Computed values

Zn4SeTe3 (Amm2) was studied in PBEsol, where its electron band mass equals 0.09 m₀.
Within r2SCAN+rVV10, KLiPbSe2 (potassium lithium lead selenide) (C2/m, no. 12) is found to have an electron band mass of 0.31 m₀.
NaLiPaTe3 (sodium lithium protactinium telluride) (Cmcm, no. 63) was studied in r2SCAN+rVV10, where its electron band mass equals 5.70 m₀.
C16H14K2N6O5 (C2, no. 5) was studied in r2SCAN+rVV10, where its electron band mass equals 5.00 m₀.
Within r2SCAN+rVV10, C19H24Cl2N2O9 (P1, no. 1) is found to have an electron band mass of 6.80 m₀.
C22H12N2O2S (P-1) was studied in PBEsol+D3(BJ) (remark: doubtful), where its electron band mass equals 4.86 m₀.
Within rVV10, krypton (Fm-3m, no. 225) is found to have an electron band mass of 0.43 m₀. When Kr (solid, Fm-3m) is measured, the electron mass is 0.5 m_e (from Wannier series of methyl iodide impurity, impurity absorption spectra).
Within r2SCAN+rVV10, copper chromium selenophosphate (C2, no. 5) is found to have an electron band mass of 1.50 m₀.
Within r2SCAN, Sn3Pb2SeTe4 (C2/m, no. 12) (remark: doubtful) is found to have an electron band mass of 0.15 m₀.
C12H6O4S2 (P2_1/c, no. 14) was studied in r2SCAN+rVV10, where its electron band mass equals 1.50 m₀.
Within r2SCAN+U, RbIn2CrF6 (rubidium indium chromium fluoride) (Pnnm, no. 58) is found to have an electron band mass of 1.30 m₀.
Bi2InNbO7 (bismuth indium niobium oxide) (Imma, no. 74) was studied in r2SCAN, where its electron band mass equals 0.66 m₀.